Computed values

Compound & Symmetry & Method & Result \\
\hline
trigonal AlLa2O6Y & #156 & GGA-PBEsol & unit cell volume (10 atoms) 135.4 Å³ \\
LaAlSiS5 & P212121 & r2SCAN+rVV10 & unit cell volume 681.9 Å³; number of formula units Z 4; volume per atom 21.31 Å³ \\
VPdNi & P-6m2 & GGA-PBEsol & unit cell volume (Z = 1) 37.78 Å³ \\
CdHg3Se4 & I-42m & r²SCAN & unit cell volume (16 atoms) 470.0 Å³ \\
Sr2SnBiO6 & Fm-3m & TPSS & unit cell volume (Z = 4) 606.6 Å³ \\
monoclinic H2InNaO2 & #5 & GGA-PBE & unit cell volume 152.3 Å³; number of atoms in the cell 12; volume per atom 12.69 Å³ \\
trigonal Pt2Se5Te3V2 & #156 & rev-vdW-DF2 & unit cell volume 270.3 Å³; number of atoms in the cell 12 \\
cubic GeMg6O8 & #225 & r2SCAN+rVV10 & unit cell volume (60 atoms) 585.6 Å³; volume per atom 9.760 Å³ \\
monoclinic AgIn2Zn & #6 & HSE & unit cell volume 85.20 Å³; number of atoms in the cell 4 \\
trigonal N3SiZr2 & #164 & GGA-PBEsol & unit cell volume (Z = 1) 62.53 Å³ \\
V4Fe5Al & P4/mmm & MACE-MPA-0 (machine-learned potential) & unit cell volume 118.1 Å³; number of atoms in the cell 10 \\
monoclinic Li5MgMn2N3S & #7 & r²SCAN & unit cell volume (24 atoms) 278.2 Å³; volume per atom 11.59 Å³ \\